Computed values

formula & symmetry & case & method & remark & theoretical band gap [eV] \\
\hline
C$_{8}$H$_{3}$B$_{2}$Br$_{4}$MnO$_{3}$ & P$\bar{1}$, #2 & - & HSE06 hybrid DFT & - & 3.89 \\
MgZn$_{4}$Se$_{2}$Te$_{3}$ & I$\bar{4}$m2, #119 & +2.4% uniaxial strain along [001] & HISS+SOC & - & 2.06 \\
KNa$_{2}$ErI$_{6}$ & C2, #5 & - & HSE06 hybrid DFT & 4f levels left out & 4.36 \\
Cu$_{3}$VSe$_{3}$S & R3m, #160 & - & HSE06 hybrid DFT & - & 1.73 \\